DFT results

## monoclinic Hf12Mo3C14 (Cm, No. 8), no spin
r²SCAN results
volume per atom: 12.4 Å^3/atom

## tetragonal SrAtF (P4/nmm, No. 129)
r2SCAN+rVV10 results
Vzz at the Sr nucleus: 3.79 ×10²¹ V/m²
(Vxx − Vyy)/Vzz at the Sr site: 0.00
magnitude of the Sr quadrupole coupling constant: 28.0 MHz
highest zero-field quadrupole resonance frequency of the Sr nuclei: 4.66 MHz
Vzz at the At nucleus: -4.15 ×10²¹ V/m²
(Vxx − Vyy)/Vzz at the At site: 0.00

## 6R-PbI2 (R-3m), at 300 K
r2SCAN+rVV10 results
cubic force at classical thermal amplitudes (% of harmonic): 29
% of heat-carrying phonon scattering from 4ph processes: 24
percentage of lattice thermal conductivity from wave-like tunnelling: 5

## orthorhombic C15H12S4 (P2_12_12, No. 18)
r2SCAN+rVV10 results
nearest-neighbour bond length d(C–H): 1.08 Å
smallest carbon–carbon separation d_min: 1.38 Å
nearest-neighbour bond length d(C–S): 1.65 Å

## trigonal Tb2SiCl2 (P-3m1, No. 164)
r2SCAN+rVV10 results
nearest-neighbour bond length d(Tb–Cl): 2.81 Å
nearest-neighbour bond length d(Tb–Si): 2.85 Å

## tetragonal FrNaBr2 (P4/nmm, No. 129)
HSE results
computed Eg (direct): 5.15 eV
computed Eg (with SOC): 4.94 eV
computed SOC-corrected minimum direct gap: 4.94 eV

## rhombohedral ordered Mg0.8Zn0.2Se (R3m, No. 160)
ensemble Monte Carlo (on r2SCAN's valleys corrected by HSE06) results
remark: still rising where the simulation ends
peak electron drift velocity: 1.72 10⁷ cm/s

## trigonal InAl2As2Sb (P3m1, No. 156)
SevenNet-0 (machine-learned potential) results
lowest optical-branch frequency at the BZ center (negative for an imaginary mode): 46.09 cm-1

## Ir2Sn4GeSi (P21), (100) surface
RPBE results
remark: on (100), next to Sn
activation barrier Ea for dissociating gaseous CH4 on the surface, calculated with the RPBE functional: 2.31 eV
RPBE energy of the CH4 dissociation transition state relative to the gas-phase molecule and clean surface: 2.31 eV
dissociative chemisorption energy of CH4 with fragments on neighbouring sites at the RPBE level: 1.02 eV

## orthorhombic SrAg4Si2 (Cmmm, No. 65)
r²SCAN results
elastic stiffness constant C11: 131 GPa
elastic stiffness constant C12: 71.4 GPa
elastic stiffness constant C13: 35.7 GPa
elastic stiffness constant C22: 119 GPa
elastic stiffness constant C23: 73.4 GPa
elastic stiffness constant C33: 131 GPa

## rhombohedral Ce3AmO8 (R-3m, No. 166)
r²SCAN results
nearest-neighbour bond length d(Am–O): 2.33 Å
nearest-neighbour bond length d(Ce–O): 2.34 Å

## orthorhombic BiClF2 (Cmcm, No. 63)
r2SCAN+rVV10 results
electron effective mass along b: 0.28 mₑ
electron effective mass along [100]: 0.69 mₑ
electron effective mass along the c axis: 5.1 mₑ

## olivine Li2ZnCl4
r²SCAN results
average phonon frequency of the Li atoms: 222 cm-1
average phonon frequency of the Zn atoms: 151 cm-1
average phonon frequency of the Cl atoms: 164 cm-1

## α-Cs2CdI4 (P2_1/m, No. 11)
r2SCAN+rVV10 results
highest Γ-point phonon frequency without LO–TO splitting: 160 cm-1
Raman shift of the strongest line from 120 to 400 cm⁻¹: 122 cm-1
scattering efficiency S of the strongest band at Raman shifts from 120 to 400 cm⁻¹: 287.7 10⁻⁹ per cm and steradian
peak area of the strongest Raman mode in the 120–400 cm⁻¹ region normalized to the area of the entire spectrum: 37 %
total Raman scattering efficiency in the 120–400 cm⁻¹ range (excluding LO modes): 369.7 10⁻⁹ per cm and steradian

## tetragonal La2Mn3ZnGe4 (P-4m2, No. 115)
r²SCAN results
compression modulus: 80 GPa

## rhombohedral Y2Ru3Al (R-3m, No. 166)
r²SCAN results
remark: metallic, and in good metals electrons carry most of the heat
B/G ratio: 3.28
longitudinal wave speed cL: 5.06 km s⁻¹
transverse acoustic velocity: 2.35 km s⁻¹
average elastic wave velocity vm: 2.65 km s⁻¹
Debye characteristic temperature: 301 K
amorphous limit of the lattice thermal conductivity: 0.79 W/mK

## orthorhombic Y2ZnS4 (Pnma, No. 62), Zn antisite on the S site, site 8d at 0.17 0.52 0.25, in the growth that favours it most
r2SCAN with HSE06 band edges results
remark: further charges may be stable
defect formation energy at the valence band maximum (q = +4): -4.05 eV
defect formation energy at the valence band maximum (q = +3): -2.34 eV
defect formation energy at the valence band maximum (q = +2): -1.61 eV
defect formation energy at the valence band maximum (q = +1): 0.88 eV
defect formation energy at the valence band maximum (q = 0): 3.29 eV
defect formation energy at the valence band maximum (q = -1): 6.37 eV

## trigonal Ce2AmBi3 (P-3m1, No. 164)
r2SCAN+rVV10 results
density of states at the Fermi level with spin-orbit coupling: 1.48 per eV per atom

## trigonal Zn4Ta2O9 (P-3c1, No. 165)
G0W0 with spin-orbit coupling results
computed energy gap: 5.19 eV

## amorphous Si61Y39 oxynitride with 20% N
r2SCAN+rVV10 results
remark: a learned potential made the glass
vibrational specific heat (harmonic, T = 500 K): 0.703 kJ/(kg K)
vibrational specific heat (harmonic, T = 600 K): 0.740 kJ/(kg K)

## ScV0.25P0.75O4 (I41/amd), random alloy
HSE results
computed Eg (with SOC): 4.83 eV

## hexagonal Hf3Pd3BiSb2 (P-62m, No. 189)
PET-OMat-S (machine-learned potential) results
G_VRH: 16.93 GPa
Young's modulus (Voigt–Reuss–Hill average): 48.48 GPa
elastic constant C11: 124.5 GPa
elastic constant C12: 114.8 GPa
elastic constant C13: 112.8 GPa
elastic constant C33: 146.5 GPa

## Pu2Pt2Ge (P4/mbm)
PET-OMat-S (machine-learned potential) results
remark: not the ground state
lowest optical-branch frequency at the BZ center (negative for an imaginary mode): 31.07 cm-1

## film of TiN(100) on BaF2(110)
r2SCAN+rVV10 results
shortest interatomic distance across the interface: 2.46 Å
interface dipole: 1.88 eV

## Ce4NbO10 (R-3m)
r2SCAN+U results
colour parameter L*: 55
CIELAB a* (+ red, − green): 1
CIELAB b*: -9
C*ab: 9

## orthorhombic YCuHfS4 (Imma, No. 74), hole-type charge carriers
r2SCAN + spin-orbit coupling results
remark: The undoped crystal's own electrons and holes change the coefficient by 10 μV/K or more up to 10¹⁹ per cm³ at 600 K and up to 10²⁰ at 900 K, and the second set's often at heavier doping and lower temperature too. Those values, of which some even have their sign reversed, hang on the gap, and on giving electrons and holes the same relaxation time. r2SCAN usually makes a gap too narrow. HSE06 gives these bands a gap of 0.99 eV
thermopower at 300 K for a doping level of 1e+18 cm⁻³: 442 μV/K
thermopower at 300 K for a doping level of 1e+19 cm⁻³: 255 μV/K
thermopower at 300 K for a doping level of 1e+20 cm⁻³: 111 μV/K
thermopower at 300 K for a doping level of 1e+21 cm⁻³: 61 μV/K

## P4/nmm ThOSe(001) on F-43m AlAs(100)
r2SCAN+rVV10 with HSE06 band edges results
valence band offset (ThOSe relative to AlAs): -1.04 eV
conduction band offset (ThOSe relative to AlAs): -1.70 eV

## trigonal TiMoReS6 (P3m1, No. 156), at 4 GPa
rVV10 results
volume per atom: 17.4 Å^3/atom

## orthorhombic FeAl3Si2 (Pbcn, No. 60), at 300 K
r²SCAN results
remark: metallic, and in good metals electrons carry most of the heat; the lattice part leaves out scattering by electrons, so may be too high
Wiedemann–Franz electronic thermal conductivity at 300 K: 9.9 W/mK
κL,a: 6.1 W/mK
lattice contribution to the b-axis thermal conductivity: 6.0 W/mK
lattice thermal conductivity along the c axis: 5.8 W/mK

## trigonal TbCrTeO6 (P-31c, No. 163)
r2SCAN+U results
compression modulus: 164 GPa

## tetragonal CuAgZn5 (P4/mmm, No. 123)
r²SCAN results
Vzz at the Cu nucleus: 2.06 ×10²¹ V/m²
(Vxx − Vyy)/Vzz at the Cu site: 0.00
magnitude of the Cu quadrupole coupling constant: 10.9 MHz
highest zero-field quadrupole resonance frequency of the Cu nuclei: 5.47 MHz

## cubic VPt (Pm-3m, No. 221), on the lattice of VRu
HSE results
magnetization M: 1.45 μB per atom